Simulation summary

Pmmn Cu3Sn (001) on P63/mmc Ru (10-10)
functional: r2SCAN+rVV10
work of separation: 4.22 J/m2
shortest film–substrate distance: 2.67 angstrom
work function difference (Cu3Sn minus Ru): -0.183 eV

CaMg4 (space group I4/m, #87)
functional: DFT (r2SCAN)
mean net atomic charge of Ca from Bader analysis: 1.19 e
mean net atomic charge of Mg from Bader analysis: -0.30 e

L21 MnCo2Al
functional: DFT (r2SCAN)
θ_D^el: 589.5 K

Pd2CuAg (space group P4/mmm, #123)
functional: DFT (r2SCAN)
absolute value of eQV_zz/h at the copper nucleus: 5.50 MHz
highest Cu NQR frequency: 2.75 MHz
EFG V_zz (Ag): -1.30 ×10²¹ V/m²
EFG asymmetry (Ag): 0.00

NaLiZnS2 (space group P3m1)
functional: r2SCAN shifted to the HSE06 gap
n_∞: 2.10
high-frequency dielectric constant: 4.40
n(589 nm): 2.18
birefringence in the long-wavelength limit: 0.005
589 nm birefringence: 0.001
Abbe number (ν_d): 18

Sr3In2O5Br2 (space group I4/mmm, #139)
functional: hybrid DFT (HSE06)
computed minimum direct energy gap: 4.22 eV
computed electronic band gap E_g with SOC included: 3.22 eV

wurtzite GaN, Li(Ga)–S(N) center
functional: DFT (r2SCAN)
trap level E_t − E_v (+/0): -0.06 eV
trap level E_t − E_v (0/-): 0.35 eV

Hf3Pd4In2 (space group P-3m1, #164)
functional: DFT (r2SCAN)
colour parameter L*: 73
a*: 4
CIELAB yellow-blue coordinate b*: 3
chroma C*: 5